Calculated properties

With DFT (r2SCAN), we obtain for the (130) facet of GeSiB6 (space group Imma, orthorhombic) a surface energy γ of 2.36 J m⁻².